Computed values

| Compound | Symmetry | Theory | Volume of the unit cell (Z = 7) [Å³] |
|---|---|---|---|
| InCr$_{2}$Si | P1 | r2SCAN | 454.4 |